DFT results

formula & case & method & remark & result \\
\hline
glassy O-Hf-Si-N (18.2 at.% Hf, 18.2 at.% Si and 18.2 at.% N, balance O) & C in an interstitial position, averaged over sites, E$_F$ = E$_{VBM}$, μ$_C$ = E(graphite) per atom & r2SCAN meta-GGA & the same calculation in HSE06 failed its lab check in oxides; a learned potential made the glass & defect formation energy E$_f$ in the +3 charge state -0.12 eV; defect formation energy E$_f$ in the +2 charge state -0.33 eV; defect formation energy E$_f$ in the +1 charge state 1.47 eV; defect formation energy E$_f$ in the 0 charge state 2.97 eV; defect formation energy E$_f$ in the -1 charge state 5.00 eV; defect formation energy E$_f$ in the -2 charge state 7.03 eV \\
glassy O-In-Ga-Zn (14.3 at.% In, 14.3 at.% Ga and 14.3 at.% Zn, balance O) & substitutional P impurity at the Ga site, site-averaged, E$_F$ at VBM, chemical potentials referenced to black P and α-Ga & r2SCAN meta-GGA & the same calculation in HSE06 failed its lab check; a learned potential made the glass; only 1 of 6 sites gave a value & defect formation energy E$_f$ in the +1 charge state -1.63 eV \\
strontium oxide & neutral missing O atom, rock-salt, net charge 0 & RPA+ on r2SCAN's orbitals & this method missed its lab check & ΔE$_f$ referenced to half a gas-phase O$_2$ molecule 6.79 eV \\
yttrium fluoride & neutral missing F atom (on the site with bonds of Y 2.29, Y 2.30, Y 2.30 Å), orthorhombic, net charge 0, unpaired electrons: 1 & RPA+ on HSE06's orbitals & not checked against measurements & ΔE$_f$ referenced to half a gas-phase F$_2$ molecule 7.02 eV \\
glassy O-Zn-Sn (20 at.% Zn and 20 at.% Sn, balance O) & substitutional N impurity at the O site, site-averaged, E$_F$ at the VBM, chemical potentials referenced to molecular N$_2$ and O$_2$ & HSE06 hybrid DFT & this method failed its lab check; a learned potential made the glass & defect formation energy E$_f$ in the +1 charge state 2.90 eV; defect formation energy E$_f$ in the 0 charge state 4.50 eV; defect formation energy E$_f$ in the -1 charge state 6.26 eV \\
glassy O-Ge (33.3 at.% Ge, balance O) & substitutional Ir impurity at the Ge site, Δμ_Ir = 0 (fcc Ir), Δμ_Ge = 0 (elemental Ge), E$_F$ − E$_{VBM}$ = 0, site average & r2SCAN meta-GGA & the same calculation in HSE06 failed its lab check; a learned potential made the glass & defect formation energy E$_f$ in the +1 charge state 3.71 eV; defect formation energy E$_f$ in the 0 charge state 5.20 eV; defect formation energy E$_f$ in the -1 charge state 8.20 eV; defect formation energy E$_f$ in the -2 charge state 11.89 eV \\
cesium chloride & Schottky defect (V$_{cation}$ + V$_{anion}$), CsCl-type & r2SCAN meta-GGA & not checked against measurements & E$_{form}$ for widely separated, fully ionized defects 1.34 eV \\
glassy Si-N-O (40 at.% N and 20 at.% O, balance Si) & substitutional Ir impurity at the Si site, Δμ_Ir = 0 (fcc Ir), Δμ_Si = 0 (elemental Si), E$_F$ − E$_{VBM}$ = 0, site average & r2SCAN meta-GGA & the same calculation in HSE06 failed its lab check in oxides; a learned potential made the glass & defect formation energy E$_f$ in the +1 charge state 6.59 eV; defect formation energy E$_f$ in the 0 charge state 7.01 eV; defect formation energy E$_f$ in the -1 charge state 8.55 eV; defect formation energy E$_f$ in the -2 charge state 11.17 eV \\
amorphous LaAlO3 & Zn on Al's site, mean over sites, Fermi level at the valence band's top, against hcp Zn and fcc Al & r2SCAN meta-GGA & the same calculation in HSE06 failed its lab check; a learned potential made the glass & defect formation energy E$_f$ in the 0 charge state 6.00 eV; defect formation energy E$_f$ in the -1 charge state 6.35 eV \\
glassy O-Hf (33.3 at.% Hf, balance O) & Br in an interstitial position, site average, Fermi energy at the valence band edge, μ set by solid Br$_2$ & r2SCAN meta-GGA & the same calculation in HSE06 failed its lab check; a learned potential made the glass & defect formation energy E$_f$ in the +1 charge state 1.23 eV; defect formation energy E$_f$ in the 0 charge state 2.79 eV; defect formation energy E$_f$ in the -1 charge state 3.57 eV \\
glassy O-Ta (28.6 at.% Ta, balance O) & substitutional Sc impurity at the Ta site, site-averaged, E$_F$ at VBM, referenced to hcp Sc and bcc Ta & r2SCAN meta-GGA & the same calculation in HSE06 failed its lab check; a learned potential made the glass & defect formation energy E$_f$ in the 0 charge state 2.44 eV; defect formation energy E$_f$ in the -1 charge state 3.70 eV; defect formation energy E$_f$ in the -2 charge state 4.33 eV \\
amorphous Al2SiO5 & Zn on Al's site, mean over sites, Fermi level at the valence band's top, against hcp Zn and fcc Al & r2SCAN meta-GGA & the same calculation in HSE06 failed its lab check; a learned potential made the glass & defect formation energy E$_f$ in the 0 charge state 5.73 eV; defect formation energy E$_f$ in the -1 charge state 6.10 eV \\
potassium fluoride & Schottky defect (V$_{cation}$ + V$_{anion}$), rock-salt & r2SCAN meta-GGA & - & E$_{form}$ for widely separated, fully ionized defects 2.48 eV \\
glassy O-Y (40 at.% Y, balance O) & F in an interstitial position, average over sites, Fermi level at the valence band maximum, referenced to the F$_2$ molecule & r2SCAN meta-GGA & the same calculation in HSE06 failed its lab check; a learned potential made the glass & defect formation energy E$_f$ in the 0 charge state -2.34 eV; defect formation energy E$_f$ in the -1 charge state -2.05 eV \\
glassy O-In (40 at.% In, balance O) & N in an interstitial position, average over sites, Fermi level at the valence band maximum, referenced to the N$_2$ molecule & HSE06 hybrid DFT & this method failed its lab check; a learned potential made the glass & defect formation energy E$_f$ in the +1 charge state 1.13 eV; defect formation energy E$_f$ in the 0 charge state 3.57 eV; defect formation energy E$_f$ in the -1 charge state 6.20 eV; defect formation energy E$_f$ in the -2 charge state 9.08 eV; defect formation energy E$_f$ in the -3 charge state 11.41 eV \\
cesium fluoride & neutral missing F atom, rock-salt, net charge 0, unpaired electrons: 1 & RPA+ on HSE06's orbitals & not checked against measurements & ΔE$_f$ referenced to half a gas-phase F$_2$ molecule 6.34 eV \\